1. orthorhombic NiCo2O4 (space group Imma): r²SCAN+U net magnetization 0.00 μB/atom; vs measured: NiCo2O4 (spinel, Fd-3m): saturation moment per atom = 0.214 μB (0 K)
2. cubic Cr3Ni2N (space group P4_132): r²SCAN net magnetization 0.00 μB/atom
3. Na2AuAs (space group Cmcm): r²SCANh net magnetization 0.00 μB/atom
4. monoclinic Li2MgTa2Nb2O8 (space group Pm): r²SCAN net magnetization 0.00 μB/atom